B2 CoAl (space group Pm-3m) / AM05 / unit-cell volume (Z = 1): 22.54 Å³
RuCoNiAl6 (space group P3m1, #156) / PET-OMat-S (machine-learned potential) / volume of the conventional unit cell (Z = 1): 141.6 Å³
Sc2Rh4ZnAgB (space group I4mm, #107) / HISS / conventional cell volume (18 atoms): 259.4 Å³ / volume per atom: 14.41 Å³
CdZrF6 (space group R-3) / DFT-r2SCAN / unit cell volume (hexagonal axes, 24 atoms): 455.9 Å³
Ag2PtBr5 (space group Cmcm) / r2SCAN+rVV10 / unit cell volume (Z = 4): 861.8 Å³
TiSiC2 (space group P6_3mc, #186) / PET-OMAD-S (machine-learned potential) / unit cell volume: 93.07 Å³ / number of atoms in the cell: 8
Hf2N2S (space group P-3m1, #164) / DFT-r2SCAN / unit cell volume: 71.20 Å³ / number of atoms in the cell: 5
rutile-type zirconium dioxide / MS2 / volume of the unit cell: 77.10 Å³ / number of formula units Z: 2
scheelite-type NaLaMo2O8 (space group I-4, #82) / DFT-r2SCAN / volume of the unit cell: 331.4 Å³ / number of formula units Z: 2 / volume per atom: 13.81 Å³
Sn2FeNbO6 (space group Pmm2, #25) / PET-OMat-S (machine-learned potential) / conventional cell volume: 143.9 Å³ / number of atoms in the cell: 10
Bi3(TeO6)(BO3) (space group P63) / optB88-vdW / unit cell volume (Z = 2): 397.3 Å³
ordered Hg0.5Zn0.5Se (space group P3m1, #156) / DFT-PBE / unit cell volume: 108.1 Å³ / number of atoms in the cell: 4 / volume per atom: 27.02 Å³